tetragonal Ba5SnGe2 (I4/mcm) by r²SCAN => fraction of incident sunlight absorbed by an opaque specimen 58 %, fraction of daylight transmitted by a 10-nm-thick film 32 %, hyperbolic spectral bandwidth Δ(ħω) 0.00 eV, ⟨ε2^inter⟩ (800–2500 nm) 11
GdPuMn2As2O2 (P4mm) by r²SCAN => fraction of incident sunlight absorbed by an opaque specimen 67 %, fraction of daylight transmitted by a 10-nm-thick film 42 %, ⟨ε2^inter⟩ (800–2500 nm) 3.7
hexagonal La5Pb3Sb (P63/mcm) by r²SCAN => fraction of incident sunlight absorbed by an opaque specimen 52 %, fraction of daylight transmitted by a 10-nm-thick film 27 %, hyperbolic spectral bandwidth Δ(ħω) 0.00 eV, ⟨ε2^inter⟩ (800–2500 nm) 26
rhombohedral ordered HgTe0.8S0.2 (R3m) by r2SCAN+rVV10 => fraction of incident sunlight absorbed by an opaque specimen 65 %, fraction of daylight transmitted by a 10-nm-thick film 38 %, hyperbolic spectral bandwidth Δ(ħω) 0.00 eV, ⟨ε2^inter⟩ (800–2500 nm) 4.6